Calculations on In₂SbP in I4̄2d with r2SCAN+rVV10 yield a density of 5.35 g/cm³, an energy above competing phases of 22 meV/atom and a cohesive energy of 3.16 eV/atom. Calculations on ZnCd₃Se₄ in R3m with HSE06 yield a density of 5.423 g/cm³, a mean distance to the nearest neighbour of 2.585 Å, a lattice constant a of 4.260 Å, a lattice constant c of 41.99 Å and a mean distance from the Zn site to its 4 nearest neighbours of 2.537 Å. Calculations on ZrSnGe in P-1 with r²SCAN yield a density of 6.41 g/cm³, an energy above competing phases of 92 meV/atom, a cohesive energy of 4.77 eV/atom and a states at Fermi level of 0.29 per eV per atom. Calculations on non-crystalline As₂₁Se₇₉ with r2SCAN+rVV10 (remark: a learned potential made the glass) yield a density of 4.27 g/cm³. Calculations on non-crystalline As₃₇Te₆₃ with r2SCAN+rVV10 (remark: a learned potential made the glass) yield a density of 5.390 g/cm³, a Young's modulus of 19.253 GPa, a mean coordination of 2.447, a mean bond length of 2.671 Å and a formation energy of 0.119 eV/atom. With r²SCAN, we obtain for Al₂OsB₂ in P4/mbm a density of 8.496 g/cm³, a mean distance to the nearest neighbour of 2.080 Å, a lattice constant a of 5.732 Å, a lattice constant c of 3.162 Å and a mean distance from Os to its 4 nearest neighbours of 2.339 Å. With r²SCAN, we obtain for Ti3Si in P42/n a density of 4.35 g/cm³, a cohesive energy of 5.21 eV/atom and a states at Fermi level of 0.693 per eV per atom. Calculations on AlCu₃P₂ in Pmm2 with r2SCAN+rVV10 yield a density of 5.05 g/cm³, an energy above competing phases of 34 meV/atom, a cohesive energy of 4.14 eV/atom and a states at Fermi level of 0.20 per eV per atom. With PBEsol, we obtain for BaPd2Cd2 in I4/mmm a density of 8.26 g/cm³, an energy above competing phases of 61 meV/atom and a states at Fermi level of 0.40 per eV per atom. With r²SCAN, we obtain for Pd₃CaSb₂ in C2/m a density of 8.05 g/cm³, an energy above competing phases of -10 meV/atom, a cohesive energy of 3.99 eV/atom and a states at Fermi level of 0.40 per eV per atom. Calculations on Ir₂Os₂ThSrSi₄ in P4̄m2 with r²SCAN yield a density of 11.22 g/cm³, an energy above competing phases of 16 meV/atom, a cohesive energy of 6.54 eV/atom and a states at Fermi level of 0.42 per eV per atom. With r²SCAN, we obtain for TcIn₃Ba₄O₁₂ in Im3̄m a density of 6.71 g/cm³, an energy above competing phases of -20 meV/atom and a cohesive energy of 5.10 eV/atom.